Calculated properties

Calculations on interstitial H in La3CuSnSe7 (P63) (in the growth that favours it most) with r2SCAN+rVV10 with HSE06 band edges (remark: further charges may be stable) yield a charge-state +1 formation energy (E$_{F}$ at the VB maximum) of 0.79 eV and a charge-state -1 formation energy (E$_{F}$ at the VB maximum) of 2.98 eV.

Calculations on Al on Zn's site in Cu2ZnSiS4 (Pmn21) (in the growth that favours it most) with r2SCAN with HSE06 band edges (remark: further charges may be stable) yield a charge-state +1 formation energy (E$_{F}$ at the VB maximum) of -0.38 eV.

With r2SCAN with HSE06 band edges, we obtain for La$_\text{Ca}$ in trigonal Sr$_{2}$CaO$_{3}$ (#164) (under the most favorable growth conditions for the defect) (remark: further charges may be stable) a charge-state +1 formation energy (E$_{F}$ at the VB maximum) of -4.13 eV and a charge-state 0 formation energy (E$_{F}$ at the VB maximum) of 0.72 eV.

With r2SCAN with HSE06 band edges, we obtain for N$_\text{S}$ in orthorhombic CoSbS (#61) (under the most favorable growth conditions for the defect) a charge-state 0 formation energy (E$_{F}$ at the VB maximum) of 3.59 eV and a charge-state -1 formation energy (E$_{F}$ at the VB maximum) of 4.04 eV.

Calculations on H$_\text{i}$ in monoclinic Sr$_{2}$GaSiP (#11) (under the most favorable growth conditions for the defect) with r2SCAN+rVV10 with HSE06 band edges yield a charge-state +1 formation energy (E$_{F}$ at the VB maximum) of 0.67 eV and a charge-state -1 formation energy (E$_{F}$ at the VB maximum) of 1.27 eV.

With r2SCAN with HSE06 band edges, we obtain for Zn on Cu's site in stannite Cu2ZnGeS4 (I-42m) (in the growth that favours it most) (remark: further charges may be stable) a charge-state +1 formation energy (E$_{F}$ at the VB maximum) of -0.23 eV.

Calculations on Be on Al's site in Mg2Al2Se5 (P-3m1) (in the growth that favours it most) with r2SCAN+rVV10 with HSE06 band edges (remark: further charges may be stable) yield a charge-state +1 formation energy (E$_{F}$ at the VB maximum) of 1.28 eV, a charge-state 0 formation energy (E$_{F}$ at the VB maximum) of 0.36 eV and a charge-state -1 formation energy (E$_{F}$ at the VB maximum) of 0.93 eV.

With r2SCAN with HSE06 band edges, we obtain for Ni$_\text{Y}$ in orthorhombic YOF (#62) (under the most favorable growth conditions for the defect) a charge-state 0 formation energy (E$_{F}$ at the VB maximum) of 1.66 eV, a charge-state -1 formation energy (E$_{F}$ at the VB maximum) of 4.16 eV, a charge-state -2 formation energy (E$_{F}$ at the VB maximum) of 8.63 eV and a charge-state -3 formation energy (E$_{F}$ at the VB maximum) of 15.36 eV.